NiAl on ZnO(000-1) by r²SCAN → interfacial energy -1.60 J m⁻²
TbNi4B [P6/mmm] by r²SCAN → EPC constant λ 0.23, Σλ_ν/λ for the three lowest phonon branches (ν = 1–3) 16 %, superconducting T_c without 4f moments 0.00 K, anisotropic-gap critical temperature with the 4f electrons treated as non-magnetic 0.00 K, Sommerfeld constant γ including the electron-phonon factor (1 + λ) 6.2 mJ/(K² mol of formula units), spin-summed density of states at the Fermi energy 0.36 per eV per atom
rhombohedral Ba2Pt6SiZn [R-3m, rhombohedral] by r²SCAN → calculated E_gap 0.00 eV
tetragonal FeRh4Ti5 [P4/mmm, tetragonal] by r²SCAN → ratio of absorption cross-section to particle volume for a small sphere suspended in water at wavelengths of 400 to 700 nm 11 μm²/μm³, ratio of absorption cross-section to particle volume for a small sphere suspended in water at wavelengths of 700 to 1350 nm 5.1 μm²/μm³